Computed values

| Crystal | Space group | Theory | Result |
|---|---|---|---|
| C₁₁H₁₄Cl₃NO₆ | P2₁ | r2SCAN+rVV10 | mean Bader charge on carbon atoms 0.65 e; mean Bader charge on hydrogen atoms 0.10 e; mean Bader charge on oxygen atoms -1.16 e; mean Bader charge on nitrogen atoms -1.18 e; mean Bader charge on chlorine atoms -0.14 e |
| CuGa intermetallic | P6/mmm | DFT-r2SCAN | mean Bader charge on copper atoms -0.23 e; mean Bader charge on gallium atoms 0.23 e |
| potassium gadolinium telluride KGdTe₂ | R3̄m | r2SCAN+rVV10 | mean Bader charge on potassium atoms 0.79 e; mean Bader charge on gadolinium atoms 1.78 e; mean Bader charge on tellurium atoms -1.28 e |
| hafnium silver antimonide Hf₁₀AgSb₅ | I422 | DFT-r2SCAN | mean Bader charge on hafnium atoms 0.98 e; mean Bader charge on silver atoms -1.55 e; mean Bader charge on antimony atoms -1.65 e |
| hafnium aluminum germanide HfAl₂Ge | I4/mmm | DFT-r2SCAN | mean Bader charge on hafnium atoms 1.04 e; mean Bader charge on aluminum atoms 0.10 e; mean Bader charge on germanium atoms -1.24 e |
| Sn4PoSe3 | Pm | r2SCAN+rVV10 | mean Bader charge on tin atoms 0.77 e; mean Bader charge on polonium atoms -0.48 e; mean Bader charge on selenium atoms -0.86 e |
| La₄YBi₅ intermetallic | I4/m | r2SCAN+rVV10 | mean Bader charge on lanthanum atoms 1.55 e; mean Bader charge on yttrium atoms 1.72 e; mean Bader charge on bismuth atoms -1.58 e |
| NaLi₂IBr₂ | Cmc2₁ | r2SCAN+rVV10 | mean Bader charge on sodium atoms 0.87 e; mean Bader charge on lithium atoms 0.90 e; mean Bader charge on iodine atoms -0.87 e; mean Bader charge on bromine atoms -0.90 e |
| Mg₂Ni₂Sn intermetallic | Immm | DFT-r2SCAN | mean Bader charge on magnesium atoms 1.57 e; mean Bader charge on nickel atoms -1.24 e; mean Bader charge on tin atoms -0.66 e |
| cesium gold bromide Cs₈AuBr₃ | R3̄m | r2SCAN+rVV10 | mean Bader charge on cesium atoms 0.54 e; mean Bader charge on gold atoms -0.99 e; mean Bader charge on bromine atoms -0.88 e |
| MgRhPuO6 | P-31c | r2SCAN+U | mean Bader charge on magnesium atoms 1.78 e; mean Bader charge on rhodium atoms 1.48 e; mean Bader charge on plutonium atoms 2.68 e; mean Bader charge on oxygen atoms -0.99 e |
| Ta₄Nb₅Pd₂ intermetallic | P1̄ | DFT-r2SCAN | mean Bader charge on tantalum atoms 0.21 e; mean Bader charge on niobium atoms 0.25 e; mean Bader charge on palladium atoms -1.05 e |
| Nb5CrRu10B4 | P4/m | DFT-r2SCAN | mean Bader charge on niobium atoms 1.34 e; mean Bader charge on chromium atoms 0.81 e; mean Bader charge on ruthenium atoms -0.64 e; mean Bader charge on boron atoms -0.28 e |
| Pd₃Pt₂Au₂ intermetallic | P1̄ | DFT-r2SCAN | mean Bader charge on palladium atoms 0.11 e; mean Bader charge on platinum atoms -0.11 e; mean Bader charge on gold atoms -0.05 e |
| lithium gold nitride Li₁₀AuN₃ | P6̄m2 | DFT-r2SCAN | mean Bader charge on lithium atoms 0.85 e; mean Bader charge on gold atoms -1.22 e; mean Bader charge on nitrogen atoms -2.44 e |
| C₈H₁₂Ag₂FeN₄O₂S₂ | P2₁/c | r2SCAN+rVV10 | mean Bader charge on silver atoms 0.45 e; mean Bader charge on iron atoms 1.45 e; mean Bader charge on carbon atoms 0.29 e; mean Bader charge on oxygen atoms -1.28 e; mean Bader charge on nitrogen atoms -1.41 e; mean Bader charge on hydrogen atoms 0.10 e |
| K3LaBi2Te6 | C2/m | r2SCAN+rVV10 | mean Bader charge on potassium atoms 0.79 e; mean Bader charge on lanthanum atoms 1.76 e; mean Bader charge on bismuth atoms 0.91 e; mean Bader charge on tellurium atoms -0.99 e |
| Hf₂Pd intermetallic | I4/mmm | DFT-r2SCAN | mean Bader charge on palladium atoms -1.50 e |
| MgZr6Zn5 | Immm | DFT-r2SCAN | mean Bader charge on magnesium atoms 1.38 e; mean Bader charge on zirconium atoms 0.89 e; mean Bader charge on zinc atoms -1.35 e |
| Y6C2O3N | C2/m | DFT-r2SCAN | mean Bader charge on yttrium atoms 1.87 e; mean Bader charge on carbon atoms -2.30 e; mean Bader charge on oxygen atoms -1.54 e; mean Bader charge on nitrogen atoms -2.00 e |
| Ba4Zn5Al | I4mm | DFT-r2SCAN | mean Bader charge on barium atoms 0.97 e; mean Bader charge on zinc atoms -0.78 e; mean Bader charge on aluminum atoms 0.06 e |
| Ba₄Cu₃Au intermetallic | Pmm2 | DFT-r2SCAN | mean Bader charge on barium atoms 1.04 e; mean Bader charge on copper atoms -0.93 e; mean Bader charge on gold atoms -1.37 e |
| Y₅Pd₂Au intermetallic | I4/mcm | DFT-r2SCAN | mean Bader charge on yttrium atoms 1.43 e; mean Bader charge on palladium atoms -2.16 e; mean Bader charge on gold atoms -2.70 e |
| aluminium tungstate | Pbcn | DFT-r2SCAN | mean Bader charge on aluminum atoms 2.62 e; mean Bader charge on tungsten atoms 3.03 e; mean Bader charge on oxygen atoms -1.19 e |
| Mg5Pd4Sn | P4/mmm | DFT-r2SCAN | mean Bader charge on magnesium atoms 1.57 e; mean Bader charge on palladium atoms -1.71 e; mean Bader charge on tin atoms -1.01 e |
| thorium cobalt germanide ThCo₂Ge₂ | I4/mmm | DFT-r2SCAN | mean Bader charge on thorium atoms 1.81 e; mean Bader charge on cobalt atoms -0.34 e; mean Bader charge on germanium atoms -0.57 e |
| ordered CdSn₀.₅Si₀.₅As₂ | I4̄ | r2SCAN+rVV10 | mean Bader charge on cadmium atoms 0.56 e; mean Bader charge on tin atoms 0.84 e; mean Bader charge on silicon atoms 1.39 e; mean Bader charge on arsenic atoms -0.84 e |
| aluminum americium bromide Al₂AmBr₈ | P2/c | r2SCAN+rVV10 | mean Bader charge on aluminum atoms 2.36 e; mean Bader charge on americium atoms 1.51 e; mean Bader charge on bromine atoms -0.78 e |
| hafnium molybdenum phosphide Hf₉Mo₄P | P6₃/mmc | DFT-r2SCAN | mean Bader charge on hafnium atoms 0.83 e; mean Bader charge on molybdenum atoms -1.34 e; mean Bader charge on phosphorus atoms -2.13 e |
| yttrium nickel silicide Y₃Ni₄Si₄ | Immm | DFT-r2SCAN | mean Bader charge on yttrium atoms 1.74 e; mean Bader charge on nickel atoms -0.82 e; mean Bader charge on silicon atoms -0.49 e |
| TaCo intermetallic | P6₃/mmc | DFT-r2SCAN | mean Bader charge on tantalum atoms 0.80 e; mean Bader charge on cobalt atoms -0.80 e |
| ordered MoTe₀.₅SeS₀.₅ | P3m1 | r2SCAN+rVV10 | mean Bader charge on molybdenum atoms 1.02 e; mean Bader charge on tellurium atoms -0.27 e; mean Bader charge on selenium atoms -0.54 e; mean Bader charge on sulfur atoms -0.70 e |